First-principles data

DFT-PBEsol gives Cs4HfTiCl12 (R-3m) a unit cell volume (hexagonal axes, 54 atoms) of 1618 Å³.

DFT-PBE predicts that Rh2CoZn5 (P-1) has a unit-cell volume of 231.4 Å³ and a number of atoms in the cell of 16.

DFT-PBEsol predicts that Mg2PdAl (P63/mmc, No. 194) has a unit cell volume of 142.6 Å³ and a number of atoms in the cell of 8.

DFT-PBEsol gives LaMnFeGe2 (I-4m2, No. 119) a cell volume (Z = 2) of 171.7 Å³.

DFT (r2SCAN) gives Zn5STe4 (R3m) a volume of the unit cell (hexagonal axes, 30 atoms) of 801.6 Å³.

SevenNet-0 (machine-learned potential) gives Li6CaCl8 (Fm-3m, No. 225) a unit cell volume (Z = 4) of 1149 Å³.

r2SCAN+rVV10 predicts that NaLiCoS2 (Cm) has a cell volume V (Z = 2) of 173.5 Å³.

DFT (r2SCAN) gives Ta2Ge (I4/mcm, No. 140) a unit-cell volume (Z = 4) of 200.8 Å³.

r2SCAN+rVV10 predicts that CoNiAg4 (P4/mmm, No. 123) has a unit cell volume (Z = 1) of 89.36 Å³.

r2SCANh predicts that Ti2GaN MAX phase has a unit cell volume (Z = 2) of 102.3 Å³.

DFT-PBE gives GaSb-I a unit cell volume (Z = 4) of 240.2 Å³.

DFT (LDA) predicts that CdPt5P (P4/mmm) has a unit cell volume of 106.3 Å³ and a number of atoms in the cell of 7.

DFT-PBEsol gives LaHfNO2 (I212121) a volume of the unit cell of 273.6 Å³ and a number of atoms in the cell of 20.

DFT (r2SCAN) predicts that Th5PSe4 (I4/mmm) has a unit-cell volume (Z = 2) of 520.8 Å³.

DFT-PBEsol predicts that CaNi2Al (P4/mmm, No. 123) has a cell volume of 59.94 Å³, a number of atoms in the cell of 4 and a volume per atom of 14.99 Å³.

PET-MAD-S 1.6 (machine-learned potential) gives In2AlAsN4 (Pm, No. 6) a volume of the unit cell of 111.9 Å³ and a number of formula units Z of 1.

BLYP predicts that beta-HgS (F-43m, No. 216) has a unit-cell volume of 232.8 Å³ and a number of formula units Z of 4.

MACE-MPA-0 (machine-learned potential) predicts that Hg2STe (R3m) has a unit cell volume (hexagonal axes, 24 atoms) of 769.5 Å³ and a volume per atom of 32.06 Å³.

DFT (r2SCAN) predicts that AlB2-type TiB2 (P6/mmm) has a unit-cell volume (Z = 1) of 25.53 Å³.

DFT (r2SCAN) gives CaPdGa2Ge (I4mm, No. 107) a unit cell volume (Z = 2) of 191.5 Å³.

DFT-PBEsol predicts that GeAs2S2Te2 (Imm2, No. 44) has a unit cell volume of 333.6 Å³ and a number of formula units Z of 2.

DFT-PBEsol gives ZrTi5N (Cm, No. 8) a volume of the conventional unit cell of 221.0 Å³ and a number of formula units Z of 2.

r2SCAN+rVV10 predicts that La8Ir3Te4S (R-3m, No. 166) has a unit-cell volume (hexagonal axes) of 1448 Å³ and a number of atoms in the cell of 48.

DFT-PBEsol gives ordered ZnSn0.5Ge0.5P2 (I-4, No. 82) a volume of the conventional unit cell of 335.5 Å³ and a number of atoms in the cell of 16.

DFT-PBE gives RuCuAl4 (I422, No. 97) a unit cell volume of 185.9 Å³, a number of formula units Z of 2 and a volume per atom of 15.49 Å³.

DFT (r2SCAN) gives SnGeSi (P3m1) a unit cell volume of 308.2 Å³ and a number of atoms in the cell of 12.

DFT-PBEsol predicts that LiNbSe3 (R3c, No. 161) has a unit-cell volume (hexagonal axes, 30 atoms) of 644.5 Å³.

r2SCAN-L predicts that Hf3RuCd2 (P4/mmm, No. 123) has a unit-cell volume (6 atoms) of 118.4 Å³.

r2SCAN+rVV10 gives SbXe8I7F56 (I4, No. 79) a conventional cell volume of 2392 Å³ and a number of formula units Z of 2.

DFT (r2SCAN) gives chursinite (Hg3AsO4) a unit cell volume (Z = 4) of 557.8 Å³.

DFT-PBEsol predicts that BaCuBiSe3 (P21/m, No. 11) has a unit cell volume of 326.5 Å³ and a number of atoms in the cell of 12.

hybrid DFT (HSE06) gives LiMg3Be7BN8 (P3m1, No. 156) a unit cell volume of 146.2 Å³ and a number of atoms in the cell of 20.